Computed values

With r2SCAN, we obtain for Ag1 Mg1 O7 P2 (space group #5) (at 600 K) a phonon frequency below which 50% of the heat is carried for a grain size of 100 nm of 86 cm⁻¹ and a phonon frequency below which 90% of the heat is carried for a grain size of 100 nm of 350 cm⁻¹.

Calculations on spinel Lu2CdS4 (at 600 K) with r2SCAN yield a phonon frequency below which 50% of the heat is carried for a grain size of 100 nm of 41 cm⁻¹ and a phonon frequency below which 90% of the heat is carried for a grain size of 100 nm of 108 cm⁻¹.

Calculations on LiCuO2 (lithium copper oxide) (space group #12) (at 300 K) with r2SCAN yield a phonon frequency below which 50% of the heat is carried for a grain size of 100 nm of 164 cm⁻¹ and a phonon frequency below which 90% of the heat is carried for a grain size of 100 nm of 264 cm⁻¹.

Calculations on CuIn5S8 (copper indium sulfide) (space group #5) (at 300 K) with r2SCAN yield a phonon frequency below which 50% of the heat is carried for a grain size of 100 nm of 40 cm⁻¹ and a phonon frequency below which 90% of the heat is carried for a grain size of 100 nm of 72 cm⁻¹.

With r2SCAN, we obtain for Ca3 Li4 N6 Si2 (space group #12) (at 600 K) a phonon frequency below which 50% of the heat is carried for a grain size of 100 nm of 138 cm⁻¹ and a phonon frequency below which 90% of the heat is carried for a grain size of 100 nm of 565 cm⁻¹.

Calculations on MnGaAlSe4 (manganese gallium aluminum selenide) (space group #82) (at 300 K) with r2SCAN+rVV10 yield a phonon frequency below which 50% of the heat is carried for a grain size of 100 nm of 49 cm⁻¹ and a phonon frequency below which 90% of the heat is carried for a grain size of 100 nm of 97 cm⁻¹.

With r2SCAN, we obtain for Bi1 Cl1 O2 Sr1 (space group #63) (at 300 K) a phonon frequency below which 50% of the heat is carried for a grain size of 100 nm of 61 cm⁻¹ and a phonon frequency below which 90% of the heat is carried for a grain size of 100 nm of 382 cm⁻¹.

Calculations on MgTi2VO6 (magnesium titanium vanadium oxide) (space group #146) (at 300 K) with r2SCAN+U yield a phonon frequency below which 50% of the heat is carried for a grain size of 100 nm of 133 cm⁻¹ and a phonon frequency below which 90% of the heat is carried for a grain size of 100 nm of 257 cm⁻¹.